Computed values

Calculations on LiSbSe2 [R-3m] with B1WC yield a computed smallest valence-to-conduction band gap at the same k-point of 1.215 eV.
With r²SCAN, we obtain for Sr2FeCrAsO3 [P4/nmm] (at 300 K) a cutoff frequency for 50% of the phonon heat transport in 100 nm grains of 84 cm-1 and a cutoff frequency for 90% of the phonon heat transport in 100 nm grains of 269 cm-1.
With LDA, we obtain for ScIr2Ga [Fm-3m] a density of states N(E) averaged over approximately E_F ± 0.2 eV of 0.102 states/eV per atom.
Calculations on F-43m YNiSb(100) on Fm-3m Xe(100), fit 4 with r²SCAN+rVV10 with HSE06 band edges yield a valence band discontinuity ΔE_v (positive if higher in the film) of 5.62 eV and a conduction band discontinuity ΔE_c (positive if higher in the film) of -0.947 eV.
With r²SCAN+rVV10, we obtain for CuHg2GaSe4 [I-42m] a shear modulus of 18.7 GPa, a Young's modulus (Y) of 50.9 GPa, a Poisson's ratio σ of 0.36, a crystallographic density D_x of 7.05 g/cm^3, a bulk modulus (K) of 60.5 GPa and an elastic anisotropy (universal index) of 0.83.
With HSE, we obtain for CaZn2O3 [Immm] a mean atomic volume of 11.7 A^3/atom.
Calculations on Sc2GaSn3 [I41/amd] with r²SCAN yield a computed energy gap including spin-orbit interaction of 0.00 eV.
Calculations on MgSbO(PO4) [P-1] with r²SCAN+U+rVV10 yield a crystallographic density D_x of 4.47 g/cm^3.
With r²SCAN, we obtain for Zr2B [C2/m] an average net Bader charge per Zr atom of 0.82 e and an average net Bader charge per B atom of -1.64 e.
Calculations on a C14H20CoCuN4O12(100) slab [P-1] (top layer O, then H and HO, from the bulk band edges) with r²SCAN+rVV10 yield an E_vac − E_VBM of 5.26 eV.
Calculations on glassy Al–Si–Hf–O–N (16 at.% Al, 13.7 at.% Si, 8.4 at.% Hf, 48.8 at.% O and 13 at.% N) with r²SCAN+rVV10 (remark: a learned potential made the glass) yield a harmonic phonon specific heat at 500 K of 0.628 kJ/(kg K) and a harmonic phonon specific heat at 600 K of 0.663 kJ/(kg K).
Calculations on Ba2SrSbO6 [R-3] with r²SCAN yield a formation enthalpy of -2.47 eV atom⁻¹.
With r²SCAN, we obtain for Ba4Bi2Cd2O10(O2) [Cm] a K_0 of 88 GPa.
With TM, we obtain for Sc4S [Cmce] a mean atomic volume of 22.8 A^3/atom.
With GGA-PBEsol, we obtain for K2ThCu2S4 [C2/m] ((100) biaxial strain, ε = +0.5%) (remark: doubtful) a static dielectric constant ε_0 of 11.7.
With HSE, we obtain for YbBi2O4Br [P4/mmm] a computed energy gap of 2.37 eV.